Crystal	Space group	Method	Result
Rh	P6$_3$/mmc	AM05	cell volume V (4 atoms) 54.12 Å³
Cu2Al3	P-3m1	PET-OMAD-S (machine-learned potential)	cell volume V (5 atoms) 72.46 Å³
CdZnSSe	R3m	PBEsol	unit-cell volume (hexagonal axes) 561.9 Å³; number of formula units Z 6
beta-SeO$_2$	-	r2SCAN+rVV10	conventional cell volume 167.2 Å³; number of formula units Z 4; volume per atom 13.93 Å³
B2Rh3Tb	P6/mmm	r2SCAN+rVV10	unit-cell volume (6 atoms) 77.88 Å³; volume per atom 12.98 Å³
Heusler NbCo$_2$Al	Fm$\bar{3}$m	PBEsol	cell volume V 204.9 Å³; number of formula units Z 4
tetragonal perovskite PbTiO$_3$	-	SevenNet-l3i5+D3(BJ) (machine-learned potential)	volume of the conventional unit cell (Z = 1) 64.56 Å³
(NO)(PF$_6$)	R3	optB86b-vdW	volume of the unit cell (hexagonal axes, 27 atoms) 325.1 Å³
Mn$_7$Be$_4$Si$_{10}$	I4/mmm	PBEsol	cell volume V (42 atoms) 440.6 Å³
Pd$_5$Pt$_2$Cu	Immm	r²SCAN	volume of the conventional unit cell (Z = 2) 233.9 Å³
TaGaB$_4$	Pmmm	PBE	volume of the conventional unit cell (Z = 1) 56.05 Å³
wurtzite AlN	P6$_3$mc	r2SCAN+rVV10	unit-cell volume 41.42 Å³; number of atoms in the cell 4
Ti$_4$CdSiC$_2$	P$\bar{6}$m2	HSE06	unit cell volume 109.9 Å³; number of formula units Z 1
NiSn$_2$	Pnma	MACE-MPA-0 (machine-learned potential)	volume of the unit cell 249.4 Å³; number of atoms in the cell 12
MnInGaBr$_4$	P2$_1$/m	r2SCAN+U+rVV10	conventional cell volume 442.7 Å³; number of formula units Z 2
La2MgPdO6	P21/c	r²SCAN	volume of the unit cell (Z = 2) 247.0 Å³; volume per atom 12.35 Å³